Simulation summary

Crystal & Symmetry & System & Method & Remark & Result \\
\hline
monoclinic C5H5CuN6O & #14 & - & r2SCAN+rVV10 & - & CB effective mass mn* within the layers 1.9 m_e; electron DOS effective mass 4.2 m_e; effective density of states at the conduction band edge at 300 K 2.2e+20 per cm³; energy difference between the first and second conduction bands 0.00 eV; hole effective mass mp* 3.1 m_e; in-plane hole effective mass 2.1 m_e \\
BaSrCa2Si2 & Pmn21 & - & SCAN & - & mean atomic volume 31.3 Å3/atom \\
monoclinic lutetium tungsten oxide (Lu2WO6) & #13 & zirconium-for-lutetium substitution (Zr_Lu), site 4g at 0.3 0.32 0.92 & r2SCAN with HSE06 band edges & further charges may be stable & emission FWHM at 300 K for hole capture in charge state 0 0.63 eV \\
Pr4YGa & P4/mmm & element: Y & a learned potential, harmonic, on a structure that the potential relaxed and DFT didn't & - & lowest Γ-point optical phonon frequency from a machine-learned potential (negative if imaginary) 49 1/cm; ML-potential frequency of the top Gamma-point phonon excluding the LO shift 138 1/cm; lowest cell-doubling zone-boundary phonon frequency (MLIP, imaginary modes shown as negative) -23 1/cm; wavenumber of the largest imaginary mode from a machine-learned force field (written as negative, 0 if absent) -23 1/cm; maximum phonon frequency (machine-learning potential) 158 1/cm \\
CuAu3 & Pm-3m & - & PBEsol+SOC & - & unscreened plasma frequency 6.4 eV; root mean square electron velocity on the Fermi surface 0.88 ×10⁶ m/s; N(EF) for both spins 0.32 per eV per atom; λ 0.21; transport electron-phonon coupling constant 0.22; λtr-weighted median phonon energy 10 meV \\
PtSnS & Pca21 & - & DFT (r2SCAN) & - & percentage change in lattice constant a for a volume change of 1% 0.34; percentage b-axis strain at 1% volumetric strain 0.32; relative change in cell parameter c (%) for a relative volume change of 1% 0.34 \\
rhombohedral manganese tin fluoride (MnSnF6) & #148 & - & r2SCAN+U & - & largest atomic magnetic moment 4.28 Bohr magnetons; magnetic polarization J 0.00 T; energy change from FM to the most stable non-FM ordering -3 meV per magnetic atom \\
PdPtBi4 & P4/mmm & - & r2SCAN+rVV10 & - & Drude plasma frequency 5.61 eV; rms Fermi velocity ⟨v_F²⟩^(1/2) 9.44 ×10⁵ m/s; resistivity–mean free path product (ρλ) 15.6 ×10⁻¹⁶ Ω m²; lowest plasma frequency ωp 5.47 eV; maximum plasma frequency 5.67 eV; ρλ product along the best axis 15.5 ×10⁻¹⁶ Ω m² \\
Ag5F2 & C2/m & - & DFT (r2SCAN) & - & fluorine electric field gradient (Vzz) 8.37 ×10²¹ V/m²; (Vxx − Vyy)/Vzz at the F site 0.14 \\
trigonal silver bismuth telluride (AgBi4Te7) & #164 & - & r2SCAN+rVV10 & - & absorption cross section per unit volume of a small sphere in water from 400 to 700 nm 6.6 μm²/μm³; absorption cross section per unit volume of a small sphere in water from 700 to 1350 nm 1.5 μm²/μm³ \\
junction between AlGaN (Al fraction 0.9375) and AlGaN (Al fraction 0.4375) grown on AlN(0001) & - & - & HSE06+SOC & - & ΔEc (Al0.4375Ga0.5625N relative to Al0.9375Ga0.0625N) -0.756 eV; computed Eg(Al0.9375Ga0.0625N) 5.474 eV; computed Eg(Al0.4375Ga0.5625N) 4.265 eV \\
monoclinic C6H2O2F4 & #14 & - & r2SCAN+rVV10 & - & mean C Bader volume 7.7 Å3; mean H Bader volume 1.6 Å3; mean O Bader volume 15.9 Å3; mean F Bader volume 14.9 Å3 \\
rhombohedral intermetallic Sc13Ni6In & #166 & - & DFT (r2SCAN) & - & number of 3d electrons per scandium atom in filled states 1.9; centre of gravity of the occupied Sc 3d states with respect to the Fermi energy -1.46 eV; number of 3d electrons per nickel atom in filled states 8.9; centre of gravity of the occupied Ni 3d states with respect to the Fermi energy -2.17 eV; number of 5s electrons per indium atom in filled states 1.3; centre of gravity of the occupied In 5s states with respect to the Fermi energy -5.97 eV \\
Na3B6O10Br & Pnma & - & DFT (r2SCAN) & - & electron effective mass along the c axis 0.52 m_e; electron effective mass me* along the b direction 0.53 m_e; electron effective mass me* along the a direction 0.56 m_e \\
triclinic C11H11NO3 & #2 & - & r2SCAN+rVV10 & - & nitrogen electric field gradient (Vzz) -4.48 ×10²¹ V/m²; (Vxx − Vyy)/Vzz at the N site 0.72; magnitude of the N quadrupole coupling constant 2.21 MHz; highest N NQR frequency 2.06 MHz \\
Y2MoO6 & I41/acd & neutral Mo vacancy, Mo-rich & DFT (r2SCAN) & - & formation energy before relaxation 17.16 eV; Δμ_tot 2 Bohr magnetons \\